DFT results

Q: What does r2SCAN+rVV10 give for bcc W(110)/orthorhombic Ge<sub>2</sub>ON<sub>2</sub>(110) (remark: this method failed a lab check: work of separation)?
A: The ideal work of separation (W<sub>sep</sub>) is 2.89 J/m^2.

Task: estimate the r2SCAN+U+rVV10 result for K<sub>6</sub>V<sub>3</sub>Cl<sub>14</sub> (potassium vanadium chloride) [P3].
Answer: hole effective mass along the c axis 18 mₑ

Q: What does DFT (r2SCAN) give for K<sub>5</sub>AgO<sub>2</sub>Se [P4/mmm] (+2% strain applied along the [001] axis) (remark: doubtful)?
A: The orientationally averaged effective hole mass (harmonic average) is 2.390 mₑ.

Task: estimate the r2SCAN and r2SCAN+rVV10 result for orthorhombic Sb<sub>2</sub>Se<sub>3</sub>.
Answer: electronic dielectric constant 10.1, ε<sub>ion</sub> 6.25, refr. index 3.18, birefringence Δn 0.502, optical reflectivity at photon energies below E<sub>g</sub> 0.272 and electronic polarisability 26.8 Å³ per formula unit
Experimentally, it has an electronic permittivity of 13.7 (in the basal plane) and a refractive index of 5.132 (at 633 nm, crystalline state, ellipsometry).

Q: What does DFT (r2SCAN) give for La<sub>6</sub>CoZnIn<sub>2</sub> intermetallic [R-3]?
A: The maximum ρλ over the transport axes is 41.7 ×10⁻¹⁶ Ω m².

Task: estimate the r2SCAN+rVV10 result for Cs<sub>2</sub>AgVS<sub>4</sub> (cesium silver vanadium sulfide) [Fddd] (T = 300 K).
Answer: median group velocity v<sub>g</sub> of the heat carriers in the direction of maximum thermal conductivity 1.3 km s⁻¹ and median phonon scattering time for heat-carrying modes in the direction of best heat conduction 2.8 ps

Q: What does PET-MAD-S 1.6 (machine-learned potential) give for IrO<sub>2</sub> (iridium oxide) [Pa-3]?
A: The compression modulus is 275 GPa.

Q: What does DFT (PBEsol) give for AgSbSn [I4mm]?
A: The calculated bandgap energy is 0.00 eV.

Q: What does rigid-ion Morse (force field) give for rhombohedral alite (Ca<sub>3</sub>SiO<sub>5</sub>)?
A: The wavenumber of the lowest-lying optical phonon at the Brillouin zone centre (negative if imaginary) is 45.64 cm-1.

Q: What does DFT (r2SCAN) give for HfZr<sub>2</sub>B<sub>6</sub> (hafnium zirconium boride) [P6/mmm]?
A: The volume per atom is 10.2 Å³ per atom.

Q: What does r2SCAN shifted to the HSE06 gap give for Li3(NH)(NH2) [Pm]?
A: The refractive index for 589 nm light polarised parallel to the b-axis is 1.72, the n(589 nm) at 20° from c is 1.75 and the refractive index for 589 nm light polarised at an angle of 20° to the a-axis is 1.80.

Task: estimate the DFT (r2SCAN) result for VMn2Co3 [Cmmm].
Answer: maximum ρλ over the transport axes 27.1 ×10⁻¹⁶ Ω m² and degree of transport spin polarisation 64 %